DFT results

Crystal, Symmetry, Case, Functional, Remark, Result
C17H15NO5, #2, -, r2SCAN+rVV10 shifted to the HSE06 gap, -, photon energy hν at the 1 per micron onset of direct absorption 3.44 eV; calculated onset–gap separation (E_onset − E_gap) 0.00 eV; photon energy hν at the 10 per micron onset of direct absorption 3.44 eV; α at 589 nm (direct transitions only) 0.00 per μm; theoretical maximum power conversion efficiency of a 0.5 μm thick solar cell from direct absorption 1.5 %
LaTiSi3, P63/mmc, -, DFT (r2SCAN), -, C11 231 GPa; C12 68.9 GPa; C13 41.3 GPa; C33 187 GPa; C44 70.1 GPa
SrPdVO5, #2, -, DFT (r2SCAN), -, Sr-projected mean phonon frequency 131 cm^-1; Pd-projected mean phonon frequency 200 cm^-1; V-projected mean phonon frequency 415 cm^-1; O-projected mean phonon frequency 422 cm^-1
Sr9Cr5O18, #36, -, r2SCAN+U, -, energy above the convex hull 0.0 meV/atom; crystal density 5.06 g/cm3
NaAl2S3I, #8, "-2.25% biaxial strain in (001), no Poisson relaxation", mBEEF, doubtful: the cell may not be fully relaxed, "strain energy per atom 7.889 meV/atom; average in-plane normal stress (+ tensile, − compressive) -1.885 GPa"
HfWO5, Pm, -, DFT (PBEsol), -, volume per atom 12.7 Å³ per atom
Ca2Co(BO3)2, #12, -, r2SCAN+U, -, Ca-projected mean phonon frequency 198 cm^-1; Co-projected mean phonon frequency 211 cm^-1; B-projected mean phonon frequency 903 cm^-1; O-projected mean phonon frequency 472 cm^-1
Mg3Nb2O8, #64, "Li_Mg center, Wyck. 8e, frac. coords [0.25, 0.13, 0.25]", r2SCAN with HSE06 band edges, further charges may be stable, zero-phonon energy for electron capture at a centre of charge 0 4.93 eV; reorganisation energy λ for electron capture by a centre of charge 0 1.19 eV; mean phonon energy ħω for electron capture at q = 0 72 meV; lower bound on the electron–phonon coupling strength (Huang–Rhys S) for electron capture at defect charge 0 16.6; classical barrier for nonradiative electron capture in the 0 charge state 2.96 eV; emission peak energy for radiative electron capture in charge state 0 3.75 eV
CsRbNiO2, #63, -, DFT (r2SCAN), -, ΔEf -1.30 eV atom⁻¹
ErCoAl, #38, -, "r2SCAN+DMFT at 600 K with a fixed double counting, paramagnetic", 4f levels left out; 4f moments left out, paramagnetic DMFT band gap 0.0 eV; DMFT mass enhancement 1/Z 1.40; max. local √⟨m_z²⟩ (DMFT) 1.48 Bohr magnetons; largest long-lived local moment of the paramagnet along a single axis from dynamical mean-field theory 0.41 Bohr magnetons
MgGa2SnN4, #121, temp. 600 K, DFT (r2SCAN), -, median free path ℓ of the phonons that carry heat 120 nm; thermal-conductivity-weighted median phonon group velocity 3.9 km/s; median relaxation time of heat-carrying phonons 26 ps
(001)-oriented Ce3Ta2N6 surface, #139, -, DFT (r2SCAN), -, E_surf 1.40 J m⁻²